triclinic K9HC13O(OH)8 (No. 2) by r²SCAN → computed band gap 0.30 eV
cubic ordered In0.75Al0.25P (No. 215) by r²SCAN (remark: signs depend on the cell's orientation) → electrons' part of the Pockels coefficient (r41) -2.31 pm/V
cubic ZrB12(100) deposited on monoclinic BiVO4(010) by r2SCAN+rVV10 (remark: this method failed a lab check: work of separation) → work of separation 1.82 J/m²
ZrFe (Pm-3m) by r²SCAN → interband ε2 (0.5 eV) 33, interband ε2 (0.75 eV) 49, interband ε2 (1 eV) 47, interband ε2 (1.25 eV) 39, interband ε2 (1.5 eV) 31, interband ε2 (2 eV) 24
K2Na2Gd4Nb2O13 (C2/c) by r²SCAN → hole mass (along b) 1.6 m_e, hole mass (along c) 5.4 m_e
orthorhombic SrSbO2Te (No. 63) by r²SCAN → shear modulus 17.0 GPa, Young's modulus 45.2 GPa, Poisson ratio 0.33, density 5.37 g/cm³, hydrostatic bulk modulus 42.0 GPa, universal anisotropy index 5.3
AlB4N5 (I-4) by BEEF-vdW → lowest optical phonon at the zone centre (negative if imaginary) 452.6 cm⁻¹
rhombohedral Zn3InGaO6 (No. 160) by r²SCAN → vibrational free energy (50 K) 62 meV/atom, vibrational free energy (100 K) 61 meV/atom, vibrational free energy (200 K) 51 meV/atom, vibrational free energy (298 K) 34 meV/atom, vibrational free energy (600 K) -56 meV/atom, vibrational free energy (1000 K) -230 meV/atom
Fr2TlCl3 (R-3c) by r2SCAN+rVV10 → electrons per atom (filled shells, Tl 6s) 1.9, band centre from the valence band top (filled shells, Tl 6s) -3.57 eV, electrons per atom (filled shells, Tl 6p) 0.7, electrons per atom (filled shells, Cl 3p) 5.7, band centre from the valence band top (filled shells, Cl 3p) -1.42 eV
USbAs (P4/nmm) by r²SCAN → field gradient Vzz (Sb) -31.4 ×10²¹ V/m², field gradient's asymmetry (Sb) 0.04, quadrupole coupling size (Sb) 413 MHz, highest NQR line (Sb) 124 MHz, field gradient Vzz (As) 3.67 ×10²¹ V/m², field gradient's asymmetry (As) 0.99
Ca4Pt (I41/amd) by r²SCAN → colour CIELAB (L*) 86, colour CIELAB (a*) 2, colour CIELAB (b*) 10, colour CIELAB (C*) 11
trigonal KNaThF6 (No. 147) by r²SCAN → mean on site force constant (K) 46 N/m, mean on site force constant (Na) 50 N/m, mean on site force constant (Th) 370 N/m, mean on site force constant (F) 86 N/m
tetragonal LaPt2B2C(001) surface (No. 139), outermost layer a half-occupied layer of Pt, subsurface B by r²SCAN → work function 4.40 eV
rock-salt MgO(100) deposited on cubic PrN(100) by r2SCAN+rVV10 → work of separation 0.556 J/m², shortest distance across 2.57 Å, interface dipole -0.204 eV
orthorhombic Zn2BeO3 (No. 44) by r²SCAN → mean Bader charge (Zn) 1.27 e, mean Bader charge (Be) 1.76 e, mean Bader charge (O) -1.43 e
Ba2Pd2In3 (C2/m) by r²SCAN → elastic constant (C46) 1.4 GPa
monoclinic Ni6Al3Si (No. 11) by r²SCAN → electrons per atom (filled shells, Ni 3d) 8.9, band centre from the Fermi level (filled shells, Ni 3d) -2.28 eV, electrons per atom (filled shells, Al 3p) 2.4, band centre from the Fermi level (filled shells, Al 3p) -4.60 eV, electrons per atom (filled shells, Si 3p) 3.0, band centre from the Fermi level (filled shells, Si 3p) -5.16 eV
tetragonal Fe2Ni9Si (No. 123) by GGA-PBEsol → elastic constant C13 182.9 GPa, elastic constant C33 314.1 GPa, elastic constant C44 142.6 GPa, largest spin moment on one atom 2.881 μB, Poisson's ratio (Hill average) 0.299, longitudinal speed of sound in a polycrystal 6.483 km/s
skutterudite TbRu4P12 by r²SCAN → bulk modulus 176 GPa
cubic HfTaNbAu (No. 216) by GGA-PBEsol → volume 17.9 Å³/atom
triclinic Ag2HgBr2I2 (No. 1) by r²SCAN → lowest optical phonon at the zone centre (negative if imaginary) 20.98 cm⁻¹
monoclinic Mg4Ag2In5 (No. 10) by r²SCAN → absorption of a small sphere in water (400 to 700 nm) 7.3 μm²/μm³, absorption of a small sphere in water (700 to 1350 nm) 1.3 μm²/μm³
K4Er(P3O9)2Cl·3H2O (P63/m) by r²SCAN → bulk over shear modulus 1.69, longitudinal sound speed 4.16 km/s, transverse sound speed 2.39 km/s, mean sound speed 2.66 km/s, Debye temperature 335 K, minimum lattice thermal conductivity 0.89 W/(m K)
B1 CdS by r2SCAN with spin–orbit coupling (remark: The undoped crystal's own electrons and holes change the coefficient by 10 μV/K or more up to 10¹⁸ per cm³ at 600 K and up to 10¹⁹ at 900 K, and the second set's often at heavier doping and lower temperature too. Those values, of which some even have their sign reversed, hang on the gap, and on giving electrons and holes the same relaxation time. r2SCAN usually makes a gap too narrow. HSE06 gives these bands a gap of 1.23 eV) → undoped Seebeck coefficient (600 K) -162 μV/K, undoped Seebeck coefficient (900 K) -96 μV/K